Computed values

formula & symmetry & theory & result \\
\hline
AuAgS4 & P2/c & PBEsol & lowest q = 0 optical phonon frequency ν$_{opt}$ (minus sign if imaginary) 54.31 1/cm; α$_V$/3 (300 K) 14.54 10⁻⁶/K; Grüneisen constant γ at 300 K 0.933; C$_P$(T = 300 K) 136.92 J/(mol K); standard entropy at 298.15 K 195.96 J/(mol K) \\
PdY$_4$Ge$_8$ & Pmm2 & r2SCAN & E$_{hull}$ 51 meV per atom; E$_{coh}$ per atom 4.66 eV per atom; density of states at the Fermi level 0.33 per eV per atom; γ$_{band}$ 10.0 mJ/(mol K²); crystal density 6.40 g/cc \\